Simulation summary

Q: What does r²SCAN give for Al2Sc11Ge8 (I4/mmm, no. 139)?
A: The ΔE_hull is 0.0 meV per atom, the cohesive energy is 4.81 eV atom⁻¹, the DOS at E_F is 0.59 per eV per atom, the bare linear specific-heat coefficient γ_b is 29.0 mJ/(mol K²) and the density is 4.62 g/cc.

Task: estimate the r²SCAN result for Ni6MnSb (P-6m2, no. 187).
Answer: ΔE_hull 58 meV per atom, cohesive energy 4.32 eV atom⁻¹, DOS at E_F 0.84 per eV per atom, bare linear specific-heat coefficient γ_b 15.92 mJ/(mol K²), density 9.18 g/cc and E_form (SOC) -0.105 eV atom⁻¹

Task: estimate the r²SCAN result for ZnNi14W (P4/mmm, no. 123).
Answer: ΔE_hull 41 meV per atom, cohesive energy 4.68 eV atom⁻¹, DOS at E_F 0.92 per eV per atom, bare linear specific-heat coefficient γ_b 34.7 mJ/(mol K²), density 10.18 g/cc and E_form (SOC) -0.021 eV atom⁻¹

Q: What does r²SCAN give for Ni2Mg2Ge3 (C2/m, no. 12)?
A: The ΔE_hull is 93 meV per atom, the cohesive energy is 3.70 eV atom⁻¹, the DOS at E_F is 0.34 per eV per atom, the bare linear specific-heat coefficient γ_b is 5.53 mJ/(mol K²) and the density is 5.93 g/cc.

Q: What does r²SCAN give for Ba2Zn5Si (Cmcm)?
A: The ΔE_hull is 105 meV per atom, the cohesive energy is 2.24 eV atom⁻¹, the DOS at E_F is 0.55 per eV per atom, the bare linear specific-heat coefficient γ_b is 10.32 mJ/(mol K²) and the density is 5.60 g/cc.

Q: What does r²SCAN give for Sn4Mg (P21/c, no. 14)?
A: The ΔE_hull is 154 meV per atom, the cohesive energy is 2.87 eV atom⁻¹, the DOS at E_F is 0.36 per eV per atom, the bare linear specific-heat coefficient γ_b is 4.25 mJ/(mol K²), the density is 5.81 g/cc and the E_form (SOC) is 0.076 eV atom⁻¹.

Task: estimate the r²SCAN result for Zn2Au4Pu3 (C2/m, no. 12).
Answer: ΔE_hull 0.0 meV per atom, cohesive energy 3.54 eV atom⁻¹, DOS at E_F 0.67 per eV per atom, bare linear specific-heat coefficient γ_b 14.22 mJ/(mol K²), density 14.17 g/cc and E_form (SOC) -0.610 eV atom⁻¹

Q: What does r²SCAN give for Ga5PdCe (P4/mmm, no. 123)?
A: The ΔE_hull is 55 meV per atom, the cohesive energy is 3.73 eV atom⁻¹, the DOS at E_F is 0.52 per eV per atom, the bare linear specific-heat coefficient γ_b is 8.54 mJ/(mol K²) and the density is 7.45 g/cc.

Q: What does r²SCAN give for Au6PdHf2 (C2/m, no. 12)?
A: The ΔE_hull is 87 meV per atom, the cohesive energy is 4.59 eV atom⁻¹, the DOS at E_F is 0.37 per eV per atom, the bare linear specific-heat coefficient γ_b is 7.83 mJ/(mol K²), the density is 17.05 g/cc and the E_form (SOC) is -0.463 eV atom⁻¹.

Q: What does r²SCAN give for Ir3Ca2Ge4 (Cmce, no. 64)?
A: The ΔE_hull is 92 meV per atom, the cohesive energy is 5.18 eV atom⁻¹, the DOS at E_F is 0.57 per eV per atom, the bare linear specific-heat coefficient γ_b is 12.15 mJ/(mol K²), the density is 9.96 g/cc and the E_form (SOC) is -0.606 eV atom⁻¹.

Q: What does r²SCAN give for Co2CrV (P4/mmm, no. 123)?
A: The ΔE_hull is 52 meV per atom, the cohesive energy is 4.43 eV atom⁻¹, the DOS at E_F is 0.66 per eV per atom, the bare linear specific-heat coefficient γ_b is 6.24 mJ/(mol K²) and the density is 7.76 g/cc.

Task: estimate the r²SCAN result for Pa2AsN2 (P-3m1, no. 164).
Answer: ΔE_hull 0.0 meV per atom, cohesive energy 6.89 eV atom⁻¹, DOS at E_F 0.36 per eV per atom, bare linear specific-heat coefficient γ_b 4.25 mJ/(mol K²), density 10.49 g/cc and E_form (SOC) -1.875 eV atom⁻¹

Task: estimate the r²SCAN result for Pt2ScLa2 (P4/mbm, no. 127).
Answer: ΔE_hull 84 meV per atom, cohesive energy 5.67 eV atom⁻¹, DOS at E_F 1.08 per eV per atom, bare linear specific-heat coefficient γ_b 12.75 mJ/(mol K²), density 9.50 g/cc and E_form (SOC) -0.997 eV atom⁻¹

Task: estimate the r²SCAN result for Ag2Mg (I4/mmm, no. 139).
Answer: ΔE_hull 15 meV per atom, cohesive energy 2.63 eV atom⁻¹, DOS at E_F 0.29 per eV per atom, bare linear specific-heat coefficient γ_b 2.04 mJ/(mol K²) and density 7.52 g/cc

Task: estimate the r²SCAN result for Y4NS3 (Cmmm, no. 65).
Answer: ΔE_hull 39 meV per atom, cohesive energy 5.92 eV atom⁻¹, DOS at E_F 0.33 per eV per atom, bare linear specific-heat coefficient γ_b 6.32 mJ/(mol K²) and density 4.94 g/cc

Q: What does r²SCAN give for GaNi2Mg2 (Immm, no. 71)?
A: The ΔE_hull is 49 meV per atom, the cohesive energy is 3.39 eV atom⁻¹, the DOS at E_F is 0.44 per eV per atom, the bare linear specific-heat coefficient γ_b is 5.20 mJ/(mol K²) and the density is 5.19 g/cc.

Task: estimate the r²SCAN result for Hf4AlC3 (P63/mmc).
Answer: ΔE_hull 0.0 meV per atom, cohesive energy 7.43 eV atom⁻¹, DOS at E_F 0.16 per eV per atom, bare linear specific-heat coefficient γ_b 2.96 mJ/(mol K²), density 11.07 g/cc and E_form (SOC) -0.948 eV atom⁻¹

Task: estimate the r²SCAN result for FeCrV6 (C2/m, no. 12).
Answer: ΔE_hull 42 meV per atom, cohesive energy 4.53 eV atom⁻¹, DOS at E_F 0.79 per eV per atom, bare linear specific-heat coefficient γ_b 14.96 mJ/(mol K²) and density 6.69 g/cc

Task: estimate the r²SCAN result for ordered CaIn0.5Ga3.5 (P-4m2, no. 115).
Answer: ΔE_hull 22 meV per atom, cohesive energy 3.04 eV atom⁻¹, DOS at E_F 0.20 per eV per atom, bare linear specific-heat coefficient γ_b 2.30 mJ/(mol K²) and density 5.44 g/cc

Q: What does r2SCAN+rVV10 give for GaAgSr3 (Cmcm, no. 63)?
A: The ΔE_hull is 54 meV per atom, the cohesive energy is 2.67 eV atom⁻¹, the DOS at E_F is 0.71 per eV per atom, the bare linear specific-heat coefficient γ_b is 8.40 mJ/(mol K²) and the density is 4.35 g/cc.

Q: What does r²SCAN give for Mg6GaSi2 (Immm)?
A: The ΔE_hull is 133 meV per atom, the cohesive energy is 2.55 eV atom⁻¹, the DOS at E_F is 0.33 per eV per atom, the bare linear specific-heat coefficient γ_b is 6.93 mJ/(mol K²) and the density is 2.53 g/cc.

Q: What does r²SCAN give for Ni2Ba2Ge2N (C2/m, no. 12)?
A: The ΔE_hull is 30 meV per atom, the cohesive energy is 4.27 eV atom⁻¹, the DOS at E_F is 0.40 per eV per atom, the bare linear specific-heat coefficient γ_b is 6.65 mJ/(mol K²) and the density is 6.06 g/cc.

Task: estimate the r²SCAN result for Zr2NH2 (P-3m1).
Answer: ΔE_hull 0.0 meV per atom, cohesive energy 5.33 eV atom⁻¹, DOS at E_F 0.33 per eV per atom, bare linear specific-heat coefficient γ_b 3.90 mJ/(mol K²) and density 6.43 g/cc

Q: What does r²SCAN give for Zr3Ni4 (R-3)?
A: The ΔE_hull is 32 meV per atom, the cohesive energy is 5.52 eV atom⁻¹, the DOS at E_F is 0.56 per eV per atom, the bare linear specific-heat coefficient γ_b is 9.17 mJ/(mol K²) and the density is 7.83 g/cc.